Computed values

Formula & Space group & System & Functional & Result \\
\hline
monoclinic C$_3$H$_8$O$_6$P$_2$Zn & P2$_1$/c & - & r2SCAN+rVV10 & elastic stiffness constant C$_{11}$ 54.1 GPa; elastic stiffness constant C$_{12}$ 30.4 GPa; elastic stiffness constant C$_{13}$ 21.3 GPa; elastic stiffness constant C$_{22}$ 39.1 GPa; elastic stiffness constant C$_{23}$ 13.5 GPa; elastic stiffness constant C$_{33}$ 55.9 GPa \\
hexagonal Ti$_2$Si & P6$_3$/mmc & - & r²SCAN & average atomic basin volume of titanium from Bader analysis 11.6 Å^3; average atomic basin volume of silicon from Bader analysis 21.7 Å^3 \\
zinc-blende InP & F-43m & Mg on In's site next to a vacancy of P & HSE06 & total magnetisation (charge state +2) 0 μB; total magnetisation (charge state 0) 0 μB \\
tetragonal SrSn$_3$Te$_4$ & P4/mmm & - & HSE06 + SOC & relaxation-time-normalized electrical conductivity of the undoped crystal at 300 K 0.0024 ×10¹⁸ per Ω m s; relaxation-time-normalized electrical conductivity of the undoped crystal at 600 K 0.15 ×10¹⁸ per Ω m s; relaxation-time-normalized electrical conductivity of the undoped crystal at 900 K 0.89 ×10¹⁸ per Ω m s \\